r²SCAN + spin-orbit coupling gives electrons as charge carriers in Cs2Li14Pb3O14 (Immm, No. 71) a Seebeck coefficient at 900 K (doping 1e+18 per cm³) of -579 μV/K, a Seebeck coefficient at 900 K (doping 1e+19 per cm³) of -382 μV/K, a Seebeck coefficient at 900 K (doping 1e+20 per cm³) of -195 μV/K and a Seebeck coefficient at 900 K (doping 1e+21 per cm³) of -56 μV/K.
r²SCAN + spin-orbit coupling predicts that electrons as charge carriers in SrCaZnSbP (Cmc2_1, No. 36) (remark: The undoped crystal's own electrons and holes change the coefficient by 10 μV/K or more up to 10¹⁹ per cm³ at 600 K and up to 10¹⁹ at 900 K, and the second set's often at heavier doping and lower temperature too. Those values, of which some even have their sign reversed, hang on the gap, and on giving electrons and holes the same relaxation time. r2SCAN usually makes a gap too narrow. HSE06 gives these bands a gap of 0.61 eV) has a Seebeck coefficient at 900 K (doping 1e+18 per cm³) of 86 μV/K, a Seebeck coefficient at 900 K (doping 1e+19 per cm³) of -84 μV/K, a Seebeck coefficient at 900 K (doping 1e+20 per cm³) of -209 μV/K and a Seebeck coefficient at 900 K (doping 1e+21 per cm³) of -63 μV/K.